1. AuBr₂ClCs (No. 8): PET-OMat-S+D3(BJ) (machine-learned potential) conventional cell volume 659.4 Å³, number of formula units Z 4
2. CCrNZr (No. 160): r2SCAN (remark: not the ground state) conventional cell volume (hexagonal axes, Z = 3) 130.9 Å³
3. BaCaO₆Ti₂ (No. 121): MACE-MPA-0 (machine-learned potential) conventional cell volume 247.8 Å³, number of formula units Z 2
4. BaLa₂Se₄Sr (No. 10): r²SCAN+rVV10 conventional cell volume (8 atoms) 242.1 Å³, volume per atom 30.26 Å³
5. HgIn₈Mg₇S₄Se₁₆ (No. 156): HSE06+D3 conventional cell volume 865.8 Å³, number of formula units Z 1
6. Sb₂Sc₃Zr (No. 139): r2SCAN conventional cell volume 555.6 Å³, number of atoms in the cell 24
7. C₁₁H₁₆Cl₂N₂OPdS (No. 2): r²SCAN+rVV10 conventional cell volume 667.8 Å³, number of atoms in the cell 68, volume per atom 9.820 Å³
8. TiNbH4 (R-3m): PET-OMat-S (machine-learned potential) conventional cell volume (hexagonal axes, 18 atoms) 137.2 Å³, volume per atom 7.622 Å³
9. Ni₃S₂Tl₂ (No. 166): PBEsol conventional cell volume (hexagonal axes) 348.5 Å³, number of formula units Z 3
10. Nb (niobium) (No. 70): GFN1-xTB (tight binding) (remark: doubtful: it relaxed to a cell whose proportions differ from the given one's by over 8%) conventional cell volume (8 atoms) 157.6 Å³, volume per atom 19.70 Å³
11. AsGaIn₂N₂ (No. 44): PET-MAD-S 1.6 (machine-learned potential) conventional cell volume (12 atoms) 210.2 Å³
12. D024 TiPt3 (P63/mmc): PET-OMAD-S (machine-learned potential) conventional cell volume (Z = 4) 236.7 Å³
13. GdKTe₄ (No. 125): PBEsol conventional cell volume 399.2 Å³, number of atoms in the cell 12
14. CaMg₄Si₂Sn₂Sr (No. 38): BEEF-vdW conventional cell volume 504.2 Å³, number of formula units Z 2
15. CdF₄Fe (No. 123): MACE-MPA-0 (machine-learned potential) conventional cell volume 75.13 Å³, number of formula units Z 1, volume per atom 12.52 Å³
16. BaMoF6 (R-3): PBEsol conventional cell volume (hexagonal axes) 551.8 Å³, number of formula units Z 3
17. Ag₃Cd₂CuGe₂Te₈ (No. 5): PET-MAD-S 1.6+D3(BJ) (machine-learned potential) conventional cell volume (Z = 2) 984.4 Å³
18. AlIn₆Zr (No. 123): PET-MAD-S 1.6 (machine-learned potential) conventional cell volume 180.1 Å³, number of formula units Z 1
19. KHBr2 (R-3m): vdW-DF-cx conventional cell volume (hexagonal axes, Z = 3) 426.8 Å³
20. CoFe₈ (No. 139): PET-OMat-S (machine-learned potential) conventional cell volume (18 atoms) 206.8 Å³
21. AsSbSe₂Te (No. 160): LDA conventional cell volume (hexagonal axes, 15 atoms) 377.7 Å³
22. BiFeO₉Se₃ (No. 19): r²SCAN+U conventional cell volume 854.0 Å³, number of formula units Z 4, volume per atom 15.25 Å³
23. Co₃NiPd₂Sn₂ (No. 115): MACE-MPA-0 (machine-learned potential) (remark: doubtful: it relaxed to a cell whose proportions differ from the given one's by over 8%) conventional cell volume (Z = 1) 115.1 Å³
24. simple cubic tin: PBEsol conventional cell volume (1 atom) 27.72 Å³
25. CdHg2Zn3Se6 (Cm): MACE-MPA-0 (machine-learned potential) conventional cell volume (24 atoms) 649.4 Å³
26. Ni₂Sc₂Zr₃ (No. 12): r2SCAN conventional cell volume (Z = 2) 276.7 Å³
27. PtRhZn₆ (No. 25): r2SCAN conventional cell volume 110.1 Å³, number of atoms in the cell 8
28. Ca₄ClPTe₂ (No. 139): PET-OMAD-S (machine-learned potential) conventional cell volume 452.8 Å³, number of atoms in the cell 16, volume per atom 28.30 Å³
29. Au₂MoPd₂Te₅ (No. 63): r²SCAN+rVV10 conventional cell volume 913.6 Å³, number of atoms in the cell 40
30. Ga₃RuY₂ (No. 166): r2SCAN conventional cell volume (hexagonal axes) 333.4 Å³, number of atoms in the cell 18
31. WAlSe4 (C2/m): LDA conventional cell volume 484.5 Å³, number of formula units Z 4
32. F₁₅LiTa₂Zn₂ (No. 13): r2SCAN conventional cell volume (80 atoms) 1069 Å³